Computed values

compound & space group & functional & unscreened Drude ħω_p [eV] & lowest principal unscreened plasma frequency [eV] & energy of the lowest-lying plasmon [eV] & localized surface plasmon resonance quality factor −ε1/ε2 at 633 nm & solar absorptance of an opaque sample [%] & T_lum (film thickness 10 nm) [%] \\
\hline
monoclinic Au6 Ba2 Cu1 In1 & C2/m & r²SCAN & 3.66 & 2.49 & 7.83 & 0.47 & 40 & 35 \\